DFT results

r²SCAN+rVV10 predicts that amorphous In78Zn22 oxide (remark: a learned potential made the glass) has an ion-clamped dielectric constant of 4.53 and a static dielectric constant (electronic + ionic) of 16.0.
r²SCAN+rVV10 predicts that 51.5Al2O3-48.5MgO glass (mol%) (remark: a learned potential made the glass) has an ion-clamped dielectric constant of 2.78 and a static dielectric constant (electronic + ionic) of 8.71.
r²SCAN+rVV10 predicts that 40TiO2-17.3Nb2O5-16Ta2O5-26.7HfO2 glass (mol%) (remark: a learned potential made the glass) has an ion-clamped dielectric constant of 4.65 and a static dielectric constant (electronic + ionic) of 21.8.
r²SCAN+rVV10 predicts that amorphous Mg50Si50 oxide (remark: a learned potential made the glass) has an ion-clamped dielectric constant of 2.52 and a static dielectric constant (electronic + ionic) of 7.00.
r²SCAN+rVV10 predicts that La0.51Al0.34Zr0.15O1.225N0.233 glass (remark: a learned potential made the glass) has an ion-clamped dielectric constant of 4.20 and a static dielectric constant (electronic + ionic) of 19.9.
r²SCAN+rVV10 gives Hf0.68Zr0.17Al0.1Si0.05O1.418N0.355 glass (remark: a learned potential made the glass) an ion-clamped dielectric constant of 4.76 and a static dielectric constant (electronic + ionic) of 20.5.
r²SCAN+rVV10 gives Ge23In17Se60 glass (remark: a learned potential made the glass) an ion-clamped dielectric constant of 8.03 and a static dielectric constant (electronic + ionic) of 15.3.
r²SCAN+rVV10 gives Ge19Se81 glass (remark: a learned potential made the glass) an ion-clamped dielectric constant of 6.48 and a static dielectric constant (electronic + ionic) of 8.38.
r²SCAN+rVV10 predicts that N52Si48 glass (2.539 g/cc) (remark: a learned potential made the glass) has an ion-clamped dielectric constant of 4.99 and a static dielectric constant (electronic + ionic) of 9.11.
r²SCAN+rVV10 predicts that Si0.89Zr0.11O0.348N1.101 glass (remark: a learned potential made the glass) has an ion-clamped dielectric constant of 4.11 and a static dielectric constant (electronic + ionic) of 9.88.
r²SCAN+rVV10 predicts that amorphous Al39Zn35In26 oxide (remark: a learned potential made the glass) has an ion-clamped dielectric constant of 3.66 and a static dielectric constant (electronic + ionic) of 12.5.
r²SCAN+rVV10 predicts that 47.1La2O3-42.6MgO-10.3SiO2 glass (mol%) (remark: a learned potential made the glass) has an ion-clamped dielectric constant of 3.93 and a static dielectric constant (electronic + ionic) of 22.7.